Simulation summary

HSE06+SOC run on Sr6ScAl(BO3)6 [R-3], holes (remark: The holes are so heavy that they may hop rather than move in bands, which the calculation assumes) finished: thermoelectric power at 900 K and a carrier density of 1e+18 cm⁻³ = 870 μV K⁻¹, thermoelectric power at 900 K and a carrier density of 1e+19 cm⁻³ = 672 μV K⁻¹, thermoelectric power at 900 K and a carrier density of 1e+20 cm⁻³ = 473 μV K⁻¹, thermoelectric power at 900 K and a carrier density of 1e+21 cm⁻³ = 274 μV K⁻¹
r2SCAN+SOC run on hexagonal SrGaSbO [P6_3mc, no. 186], electron carriers finished: thermoelectric power at 900 K and a carrier density of 1e+18 cm⁻³ = -682 μV K⁻¹, thermoelectric power at 900 K and a carrier density of 1e+19 cm⁻³ = -489 μV K⁻¹, thermoelectric power at 900 K and a carrier density of 1e+20 cm⁻³ = -294 μV K⁻¹, thermoelectric power at 900 K and a carrier density of 1e+21 cm⁻³ = -119 μV K⁻¹
HSE06+SOC run on rhombohedral Bi3InS6 [R3m, no. 160], electron carriers finished: thermoelectric power at 900 K and a carrier density of 1e+18 cm⁻³ = -438 μV K⁻¹, thermoelectric power at 900 K and a carrier density of 1e+19 cm⁻³ = -288 μV K⁻¹, thermoelectric power at 900 K and a carrier density of 1e+20 cm⁻³ = -113 μV K⁻¹
HSE run on thortveitite-type erbium disilicate, electron carriers finished: thermoelectric power at 900 K and a carrier density of 1e+18 cm⁻³ = -546 μV K⁻¹, thermoelectric power at 900 K and a carrier density of 1e+19 cm⁻³ = -349 μV K⁻¹, thermoelectric power at 900 K and a carrier density of 1e+20 cm⁻³ = -165 μV K⁻¹
HSE06+SOC run on Y2Ag2TeSe3 [Cm], holes finished: thermoelectric power at 900 K and a carrier density of 1e+18 cm⁻³ = 546 μV K⁻¹, thermoelectric power at 900 K and a carrier density of 1e+19 cm⁻³ = 351 μV K⁻¹, thermoelectric power at 900 K and a carrier density of 1e+20 cm⁻³ = 177 μV K⁻¹, thermoelectric power at 900 K and a carrier density of 1e+21 cm⁻³ = 100 μV K⁻¹
r2SCAN+U+SOC run on BaNiO2 [Cmcm], holes finished: thermoelectric power at 900 K and a carrier density of 1e+18 cm⁻³ = 778 μV K⁻¹, thermoelectric power at 900 K and a carrier density of 1e+19 cm⁻³ = 580 μV K⁻¹, thermoelectric power at 900 K and a carrier density of 1e+20 cm⁻³ = 382 μV K⁻¹, thermoelectric power at 900 K and a carrier density of 1e+21 cm⁻³ = 186 μV K⁻¹
r2SCAN+SOC run on rhombohedral lithium orthotellurate [R-3, no. 148], electron carriers finished: thermoelectric power at 900 K and a carrier density of 1e+18 cm⁻³ = -572 μV K⁻¹, thermoelectric power at 900 K and a carrier density of 1e+19 cm⁻³ = -375 μV K⁻¹, thermoelectric power at 900 K and a carrier density of 1e+20 cm⁻³ = -188 μV K⁻¹
r2SCAN+SOC run on tetragonal Be2GeSiP4 [I-4, no. 82], p-type conduction finished: thermoelectric power at 900 K and a carrier density of 1e+18 cm⁻³ = 674 μV K⁻¹, thermoelectric power at 900 K and a carrier density of 1e+19 cm⁻³ = 485 μV K⁻¹, thermoelectric power at 900 K and a carrier density of 1e+20 cm⁻³ = 291 μV K⁻¹, thermoelectric power at 900 K and a carrier density of 1e+21 cm⁻³ = 118 μV K⁻¹
HSE06+SOC run on orthorhombic K2ZnTe2 [Ibam, no. 72], p-type conduction finished: thermoelectric power at 900 K and a carrier density of 1e+18 cm⁻³ = 715 μV K⁻¹, thermoelectric power at 900 K and a carrier density of 1e+19 cm⁻³ = 517 μV K⁻¹, thermoelectric power at 900 K and a carrier density of 1e+20 cm⁻³ = 320 μV K⁻¹, thermoelectric power at 900 K and a carrier density of 1e+21 cm⁻³ = 130 μV K⁻¹
r2SCAN+SOC run on β-BiB3O6 [P21/c], holes finished: thermoelectric power at 900 K and a carrier density of 1e+18 cm⁻³ = 717 μV K⁻¹, thermoelectric power at 900 K and a carrier density of 1e+19 cm⁻³ = 518 μV K⁻¹, thermoelectric power at 900 K and a carrier density of 1e+20 cm⁻³ = 321 μV K⁻¹, thermoelectric power at 900 K and a carrier density of 1e+21 cm⁻³ = 129 μV K⁻¹
HSE06+SOC run on mazorite (barium phosphate), p-type conduction finished: thermoelectric power at 900 K and a carrier density of 1e+18 cm⁻³ = 832 μV K⁻¹, thermoelectric power at 900 K and a carrier density of 1e+19 cm⁻³ = 634 μV K⁻¹, thermoelectric power at 900 K and a carrier density of 1e+20 cm⁻³ = 436 μV K⁻¹, thermoelectric power at 900 K and a carrier density of 1e+21 cm⁻³ = 240 μV K⁻¹
r2SCAN+SOC run on rhombohedral CdGaSbTe [R3m, no. 160], p-type conduction (remark: The undoped crystal's own electrons and holes change the coefficient by 10 μV/K or more up to 10¹⁸ per cm³ at 300 K, up to 10¹⁹ at 600 K and up to 10¹⁹ at 900 K, and the second set's often at heavier doping and lower temperature too. Those values, of which some even have their sign reversed, hang on the gap, and on giving electrons and holes the same relaxation time. r2SCAN usually makes a gap too narrow. HSE06 gives these bands a gap of 0.41 eV) finished: thermoelectric power at 900 K and a carrier density of 1e+18 cm⁻³ = -87 μV K⁻¹, thermoelectric power at 900 K and a carrier density of 1e+19 cm⁻³ = 130 μV K⁻¹, thermoelectric power at 900 K and a carrier density of 1e+20 cm⁻³ = 193 μV K⁻¹, thermoelectric power at 900 K and a carrier density of 1e+21 cm⁻³ = 76 μV K⁻¹
r2SCAN+SOC run on orthorhombic Ca2ScGaS5 [Cmc2_1, no. 36], p-type conduction finished: thermoelectric power at 900 K and a carrier density of 1e+18 cm⁻³ = 730 μV K⁻¹, thermoelectric power at 900 K and a carrier density of 1e+19 cm⁻³ = 532 μV K⁻¹, thermoelectric power at 900 K and a carrier density of 1e+20 cm⁻³ = 336 μV K⁻¹, thermoelectric power at 900 K and a carrier density of 1e+21 cm⁻³ = 160 μV K⁻¹
r2SCAN+SOC run on orthorhombic ordered Mg0.5Cd0.5Te [Pmn2_1, no. 31], electron carriers finished: thermoelectric power at 900 K and a carrier density of 1e+18 cm⁻³ = -418 μV K⁻¹, thermoelectric power at 900 K and a carrier density of 1e+19 cm⁻³ = -229 μV K⁻¹, thermoelectric power at 900 K and a carrier density of 1e+20 cm⁻³ = -106 μV K⁻¹
r2SCAN+SOC run on SrInAlTe4 [P4/nbm], holes (remark: The undoped crystal's own electrons and holes change the coefficient by 10 μV/K or more up to 10¹⁸ per cm³ at 900 K, and the second set's often at heavier doping and lower temperature too. Those values hang on the gap, and on giving electrons and holes the same relaxation time. r2SCAN usually makes a gap too narrow. HSE06 gives these bands a gap of 1.27 eV) finished: thermoelectric power at 900 K and a carrier density of 1e+18 cm⁻³ = 539 μV K⁻¹, thermoelectric power at 900 K and a carrier density of 1e+19 cm⁻³ = 496 μV K⁻¹, thermoelectric power at 900 K and a carrier density of 1e+20 cm⁻³ = 301 μV K⁻¹, thermoelectric power at 900 K and a carrier density of 1e+21 cm⁻³ = 114 μV K⁻¹
HSE06+SOC run on triclinic lithium pyroarsenate [P-1, no. 2], p-type conduction (remark: The holes are so heavy that they may hop rather than move in bands, which the calculation assumes) finished: thermoelectric power at 900 K and a carrier density of 1e+18 cm⁻³ = 815 μV K⁻¹, thermoelectric power at 900 K and a carrier density of 1e+19 cm⁻³ = 616 μV K⁻¹, thermoelectric power at 900 K and a carrier density of 1e+20 cm⁻³ = 418 μV K⁻¹, thermoelectric power at 900 K and a carrier density of 1e+21 cm⁻³ = 219 μV K⁻¹
HSE run on hexagonal PrAuSn [P6_3mc, no. 186], electron carriers finished: thermoelectric power at 900 K and a carrier density of 1e+18 cm⁻³ = -16 μV K⁻¹, thermoelectric power at 900 K and a carrier density of 1e+19 cm⁻³ = -17 μV K⁻¹, thermoelectric power at 900 K and a carrier density of 1e+20 cm⁻³ = -26 μV K⁻¹, thermoelectric power at 900 K and a carrier density of 1e+21 cm⁻³ = -64 μV K⁻¹
r2SCAN+SOC run on β-GaAlO3, p-type conduction finished: thermoelectric power at 900 K and a carrier density of 1e+18 cm⁻³ = 834 μV K⁻¹, thermoelectric power at 900 K and a carrier density of 1e+19 cm⁻³ = 636 μV K⁻¹, thermoelectric power at 900 K and a carrier density of 1e+20 cm⁻³ = 438 μV K⁻¹, thermoelectric power at 900 K and a carrier density of 1e+21 cm⁻³ = 240 μV K⁻¹
HSE06+SOC run on antifluorite rubidium sulfide [Fm-3m, no. 225], electron carriers finished: thermoelectric power at 900 K and a carrier density of 1e+18 cm⁻³ = -504 μV K⁻¹, thermoelectric power at 900 K and a carrier density of 1e+19 cm⁻³ = -308 μV K⁻¹, thermoelectric power at 900 K and a carrier density of 1e+20 cm⁻³ = -132 μV K⁻¹
HSE06+SOC run on La3(TeO6)(BO3) [P63], holes (remark: The holes are so heavy that they may hop rather than move in bands, which the calculation assumes) finished: thermoelectric power at 900 K and a carrier density of 1e+18 cm⁻³ = 889 μV K⁻¹, thermoelectric power at 900 K and a carrier density of 1e+19 cm⁻³ = 691 μV K⁻¹, thermoelectric power at 900 K and a carrier density of 1e+20 cm⁻³ = 492 μV K⁻¹, thermoelectric power at 900 K and a carrier density of 1e+21 cm⁻³ = 294 μV K⁻¹
r2SCAN+SOC run on monoclinic Hg2Ge2As3P [C2, no. 5], p-type conduction (remark: The undoped crystal's own electrons and holes change the coefficient by 10 μV/K or more up to 10¹⁹ per cm³ at 300 K, up to 10¹⁹ at 600 K and up to 10²⁰ at 900 K, and the second set's often at heavier doping and lower temperature too. Those values, of which some even have their sign reversed, hang on the gap, and on giving electrons and holes the same relaxation time. r2SCAN usually makes a gap too narrow. HSE06 gives these bands a gap of 0.04 eV) finished: thermoelectric power at 900 K and a carrier density of 1e+18 cm⁻³ = -36 μV K⁻¹, thermoelectric power at 900 K and a carrier density of 1e+19 cm⁻³ = 30 μV K⁻¹, thermoelectric power at 900 K and a carrier density of 1e+20 cm⁻³ = 193 μV K⁻¹, thermoelectric power at 900 K and a carrier density of 1e+21 cm⁻³ = 102 μV K⁻¹
r2SCAN+SOC run on triclinic BaAl2GeS6 [P1, no. 1], p-type conduction finished: thermoelectric power at 900 K and a carrier density of 1e+18 cm⁻³ = 787 μV K⁻¹, thermoelectric power at 900 K and a carrier density of 1e+19 cm⁻³ = 589 μV K⁻¹, thermoelectric power at 900 K and a carrier density of 1e+20 cm⁻³ = 391 μV K⁻¹, thermoelectric power at 900 K and a carrier density of 1e+21 cm⁻³ = 194 μV K⁻¹
r2SCAN+SOC run on La2MgSnO6 [R-3], holes finished: thermoelectric power at 900 K and a carrier density of 1e+18 cm⁻³ = 858 μV K⁻¹, thermoelectric power at 900 K and a carrier density of 1e+19 cm⁻³ = 660 μV K⁻¹, thermoelectric power at 900 K and a carrier density of 1e+20 cm⁻³ = 462 μV K⁻¹, thermoelectric power at 900 K and a carrier density of 1e+21 cm⁻³ = 264 μV K⁻¹
r2SCAN+SOC run on tetragonal AgCd2AlSe4 [I-42m, no. 121], electron carriers finished: thermoelectric power at 900 K and a carrier density of 1e+18 cm⁻³ = -388 μV K⁻¹, thermoelectric power at 900 K and a carrier density of 1e+19 cm⁻³ = -201 μV K⁻¹, thermoelectric power at 900 K and a carrier density of 1e+20 cm⁻³ = -71 μV K⁻¹
r2SCAN+SOC run on monoclinic Ga2Te2Se [Cc, no. 9], p-type conduction finished: thermoelectric power at 900 K and a carrier density of 1e+18 cm⁻³ = 631 μV K⁻¹, thermoelectric power at 900 K and a carrier density of 1e+19 cm⁻³ = 436 μV K⁻¹, thermoelectric power at 900 K and a carrier density of 1e+20 cm⁻³ = 251 μV K⁻¹, thermoelectric power at 900 K and a carrier density of 1e+21 cm⁻³ = 103 μV K⁻¹
r2SCAN+SOC run on tetragonal Ag3CuIn4Te8 [P-4, no. 81], electron carriers (remark: The undoped crystal's own electrons and holes change the coefficient by 10 μV/K or more up to 10¹⁸ per cm³ at 600 K and up to 10¹⁸ at 900 K, and the second set's often at heavier doping and lower temperature too. Those values hang on the gap, and on giving electrons and holes the same relaxation time. r2SCAN usually makes a gap too narrow. HSE06 gives these bands a gap of 0.77 eV) finished: thermoelectric power at 900 K and a carrier density of 1e+18 cm⁻³ = -180 μV K⁻¹, thermoelectric power at 900 K and a carrier density of 1e+19 cm⁻³ = -152 μV K⁻¹, thermoelectric power at 900 K and a carrier density of 1e+20 cm⁻³ = -110 μV K⁻¹
r2SCAN+SOC run on rhombohedral SrPdF6 [R-3, no. 148], electron carriers (remark: The electrons are so heavy that they may hop rather than move in bands, which the calculation assumes) finished: thermoelectric power at 900 K and a carrier density of 1e+18 cm⁻³ = -864 μV K⁻¹, thermoelectric power at 900 K and a carrier density of 1e+19 cm⁻³ = -666 μV K⁻¹, thermoelectric power at 900 K and a carrier density of 1e+20 cm⁻³ = -467 μV K⁻¹, thermoelectric power at 900 K and a carrier density of 1e+21 cm⁻³ = -268 μV K⁻¹
r2SCAN+SOC run on monoclinic Bi7Ta3O18 [C2/m, no. 12], p-type conduction finished: thermoelectric power at 900 K and a carrier density of 1e+18 cm⁻³ = 701 μV K⁻¹, thermoelectric power at 900 K and a carrier density of 1e+19 cm⁻³ = 502 μV K⁻¹, thermoelectric power at 900 K and a carrier density of 1e+20 cm⁻³ = 304 μV K⁻¹, thermoelectric power at 900 K and a carrier density of 1e+21 cm⁻³ = 107 μV K⁻¹
HSE06+SOC run on monoclinic Ca2GaGeN [P2_1/m, no. 11], electron carriers finished: thermoelectric power at 900 K and a carrier density of 1e+18 cm⁻³ = 147 μV K⁻¹, thermoelectric power at 900 K and a carrier density of 1e+19 cm⁻³ = -24 μV K⁻¹, thermoelectric power at 900 K and a carrier density of 1e+20 cm⁻³ = -278 μV K⁻¹, thermoelectric power at 900 K and a carrier density of 1e+21 cm⁻³ = -115 μV K⁻¹
r2SCAN+SOC run on rhombohedral Sr2LaBiO6 [R-3, no. 148], p-type conduction finished: thermoelectric power at 900 K and a carrier density of 1e+18 cm⁻³ = 881 μV K⁻¹, thermoelectric power at 900 K and a carrier density of 1e+19 cm⁻³ = 683 μV K⁻¹, thermoelectric power at 900 K and a carrier density of 1e+20 cm⁻³ = 485 μV K⁻¹, thermoelectric power at 900 K and a carrier density of 1e+21 cm⁻³ = 288 μV K⁻¹
HSE06+SOC run on CuAu-ordered InAlAs2 [P-4m2], electrons finished: thermoelectric power at 900 K and a carrier density of 1e+18 cm⁻³ = -367 μV K⁻¹, thermoelectric power at 900 K and a carrier density of 1e+19 cm⁻³ = -194 μV K⁻¹, thermoelectric power at 900 K and a carrier density of 1e+20 cm⁻³ = -140 μV K⁻¹
HSE06+SOC run on CaAlSiH [P3m1], electrons finished: thermoelectric power at 900 K and a carrier density of 1e+18 cm⁻³ = -575 μV K⁻¹, thermoelectric power at 900 K and a carrier density of 1e+19 cm⁻³ = -460 μV K⁻¹, thermoelectric power at 900 K and a carrier density of 1e+20 cm⁻³ = -265 μV K⁻¹, thermoelectric power at 900 K and a carrier density of 1e+21 cm⁻³ = -93 μV K⁻¹